HgGaAsS [No. 160] by BEEF-vdW => cell volume V (hexagonal axes) 309.1 Å³, number of formula units Z 3
In2VO5 [No. 63] by r2SCAN+U => cell volume V 420.8 Å³, number of atoms in the cell 32
CuPt-ordered In0.5Ga0.5Sb by SevenNet-0 (machine-learned potential) => cell volume V (hexagonal axes) 399.3 Å³, number of atoms in the cell 12
ordered Sn0.25Ge0.625Si0.125 [No. 1] by GFN1-xTB (tight binding) => cell volume V (8 atoms) 206.7 Å³, volume per atom 25.83 Å³
ScNiRh4Ga2 [No. 123] by DFT-r2SCAN => cell volume V (Z = 1) 110.8 Å³, volume per atom 13.85 Å³
Si by GFN1-xTB (tight binding) => cell volume V (8 atoms) 175.9 Å³
zinc-blende SnC [F-43m] by DFT-PBE => cell volume V 131.1 Å³, number of atoms in the cell 8, volume per atom 16.39 Å³
In2O3 [C2/m] by PET-MAD-S 1.6+D3(BJ) (machine-learned potential) => cell volume V (Z = 4) 261.1 Å³
CaTl3 [Pm-3m] by DFT-r2SCAN => cell volume V (Z = 1) 111.4 Å³
Ba2NiF6 [No. 164] by LDA+U => cell volume V 121.3 Å³, number of formula units Z 1
Au2Al2SeS3 [No. 5] by DFT-HSE06 => cell volume V (16 atoms) 346.4 Å³
IrRh2 [No. 164] by DFT-r2SCAN => cell volume V (3 atoms) 41.64 Å³, volume per atom 13.88 Å³
Li2Ba3 [No. 148] by DFT-r2SCAN => cell volume V (hexagonal axes, 45 atoms) 2271 Å³
HfZr2WF12 [No. 166] by PET-OMat-S (machine-learned potential) (remark: doubtful: it relaxed to a cell whose proportions differ from the given one's by over 8%) => cell volume V (hexagonal axes, 48 atoms) 903.5 Å³
CuAlCl4 [I-4] by r2SCAN+rVV10 => cell volume V 279.7 Å³, number of atoms in the cell 12
Na2ZrGeSe4 [P2/c] by r2SCAN+rVV10 => cell volume V 371.7 Å³, number of formula units Z 2